{"compound": "IrW3B3", "space_group": "Cmcm", "method": "r2SCAN", "volume-normalized absorption cross section of a small nanosphere in water (400–700 nm) [μm²/μm³]": 12, "volume-normalized absorption cross section of a small nanosphere in water (700–1350 nm) [μm²/μm³]": 3.4}
{"compound": "Zr2Se2S", "space_group": "Immm", "method": "r2SCAN", "volume-normalized absorption cross section of a small nanosphere in water (400–700 nm) [μm²/μm³]": 14, "volume-normalized absorption cross section of a small nanosphere in water (700–1350 nm) [μm²/μm³]": 18}
{"compound": "Ir2YbSi2", "space_group": "I4/mmm", "method": "r2SCAN", "volume-normalized absorption cross section of a small nanosphere in water (400–700 nm) [μm²/μm³]": 20, "volume-normalized absorption cross section of a small nanosphere in water (700–1350 nm) [μm²/μm³]": 5.9}
{"compound": "Hf3Ni2Ge3", "space_group": "Cmcm", "method": "r2SCAN", "volume-normalized absorption cross section of a small nanosphere in water (400–700 nm) [μm²/μm³]": 14, "volume-normalized absorption cross section of a small nanosphere in water (700–1350 nm) [μm²/μm³]": 5.7}
{"compound": "YCaTeSe", "space_group": "R3m", "method": "r²SCAN+rVV10", "volume-normalized absorption cross section of a small nanosphere in water (400–700 nm) [μm²/μm³]": 9.3, "volume-normalized absorption cross section of a small nanosphere in water (700–1350 nm) [μm²/μm³]": 25}
{"compound": "Zr3Hf4", "space_group": "P63/m", "method": "r2SCAN", "volume-normalized absorption cross section of a small nanosphere in water (400–700 nm) [μm²/μm³]": 11, "volume-normalized absorption cross section of a small nanosphere in water (700–1350 nm) [μm²/μm³]": 4.1}
{"compound": "Ta4SiSb2", "space_group": "I4/mcm", "method": "r2SCAN", "volume-normalized absorption cross section of a small nanosphere in water (400–700 nm) [μm²/μm³]": 12, "volume-normalized absorption cross section of a small nanosphere in water (700–1350 nm) [μm²/μm³]": 4.2}
{"compound": "BaPtAuAl5", "space_group": "Imm2", "method": "r2SCAN", "volume-normalized absorption cross section of a small nanosphere in water (400–700 nm) [μm²/μm³]": 14, "volume-normalized absorption cross section of a small nanosphere in water (700–1350 nm) [μm²/μm³]": 5.7}